Calculated properties

DFT-r2SCAN predicts that a (001)-oriented Ca$_5$AuZn$_2$ surface in I4/mcm (terminated by half a layer of Au over 2 Ca) has a work function of 3.04 eV. WC gives a (10$\bar{1}$0)-oriented Pd$_6$SnSb$_2$ surface in P$\bar{6}$2m (t$_{film}$ = 6.4 Å) a work function of 4.49 eV. DFT-r2SCAN predicts that a (103)-oriented TlCu$_2$S$_2$ surface in I4/mmm (terminated by Cu over S) has a work function of 4.88 eV. DFT-r2SCAN gives a (102)-oriented Hf$_2$MnIn surface in P4/mmm a work function of 4.27 eV. Experiment gives Cr2B (phase not stated) a work function of 2.58 eV (298 K). DFT-r2SCAN predicts that a (310)-oriented CuAl2-type Cr$_2$B surface (spin-paired calculation) has a work function of 4.66 eV. r²SCAN+rVV10 predicts that a (110)-oriented Th3P4-type La$_3$Se$_4$ surface (terminated by half a layer of Se over La) has a work function of 3.30 eV. DFT-r2SCAN gives a (10$\bar{2}$)-oriented Ca$_3$NbO$_6$ surface in P2$_1$/c (terminated by CaO over O) a work function of 4.83 eV. DFT-r2SCAN predicts that a (101)-oriented Hf$_2$V$_2$Si$_3$ surface in P2$_1$/c has a work function of 4.31 eV.